DFT results

formula & symmetry & experiment & theory & remark & result \\
\hline
CoNi & Pmma & - & r²SCAN & - & theoretical density 9.19 g/cc; energy above the convex hull of competing phases -9 meV per atom; atomisation energy per atom 4.71 eV atom⁻¹; N(E$_F$) 0.55 per eV per atom \\
melt-quenched amorphous In$_{0.56}$Zn$_{0.44}$O$_{1.28}$ & - & - & r2SCAN+rVV10 & a learned potential made the glass & mass per unit volume 6.39 g/cc \\
defect chalcopyrite mercury thiogallate & - & density 5 g/cm³ (defect chalcopyrite) & r²SCAN & - & theoretical density 4.86 g/cc; energy above the convex hull of competing phases -27 meV per atom; atomisation energy per atom 3.22 eV atom⁻¹ \\
Ge5 O4 Rb20 & I222 & - & GGA-PBEsol & - & theoretical density 2.16 g/cc; N(E$_F$) 0.53 per eV per atom \\
Ba2OSe & Cmc21 & - & r2SCAN+rVV10 & - & theoretical density 4.83 g/cc \\
SrNiCuSi & R3m & - & r²SCAN & - & theoretical density 5.233 g/cc; ⟨d$_{NN}$⟩ 2.522 Å; a 4.062 Å; unit-cell parameter c 15.85 Å; mean bond length between the Si site and its 6 nearest neighbours 2.375 Å \\
Hf2 O5 Sn1 & Cmmm & - & r²SCAN & - & theoretical density 8.35 g/cc; atomisation energy per atom 6.72 eV atom⁻¹ \\
Rh2 Sb1 Sr2 & C2/c & - & r2SCAN+rVV10 & - & theoretical density 6.99 g/cc; energy above the convex hull of competing phases 47 meV per atom; atomisation energy per atom 4.34 eV atom⁻¹; N(E$_F$) 0.20 per eV per atom \\
La1 Si6 Y2 & P6/mmm & - & r²SCAN & elastically unstable & theoretical density 4.49 g/cc \\
melt-quenched amorphous Hf$_{0.53}$La$_{0.38}$Zr$_{0.09}$O$_{1.81}$ & - & - & r2SCAN+rVV10 & a learned potential made the glass & mass per unit volume 7.84 g/cc \\
Mg2 Pt5 Si3 & Cmc2$_1$ & - & r2SCAN+rVV10 & - & theoretical density 12.19 g/cc; energy above the convex hull of competing phases 55 meV per atom; atomisation energy per atom 5.62 eV atom⁻¹; N(E$_F$) 0.25 per eV per atom \\
Na6 Pd1 Sn2 & R$\bar{3}$m & - & r²SCAN & - & theoretical density 3.23 g/cc; energy above the convex hull of competing phases 41 meV per atom; atomisation energy per atom 2.13 eV atom⁻¹; N(E$_F$) 0.41 per eV per atom \\
Ga1 In1 O5 Ti1 & Pnma & - & r2SCAN+rVV10 & - & theoretical density 5.98 g/cc; energy above the convex hull of competing phases 58 meV per atom; atomisation energy per atom 5.59 eV atom⁻¹ \\
Ag1 Cd2 Zn1 & P4mm & - & r²SCAN & - & theoretical density 9.036 g/cc; ⟨d$_{NN}$⟩ 2.806 Å; a 3.136 Å; unit-cell parameter c 7.440 Å; average distance from the Cd site to the atoms in its nearest-neighbour shell 3.053 Å \\
amorphous Hf37Ta27Te36 oxide & - & - & r2SCAN+rVV10 & a learned potential made the glass & density (d) 7.191 g/cc; Young's modulus (Y) 80.482 GPa; average coordination number of the cations 5.406; average bond length 2.031 Å; formation energy E$_f$ -2.605 eV atom⁻¹ \\
O6 Ru1 Sc1 Sr2 & C2/m & - & r²SCAN & - & theoretical density 5.48 g/cc; energy above the convex hull of competing phases -70 meV per atom; atomisation energy per atom 5.87 eV atom⁻¹ \\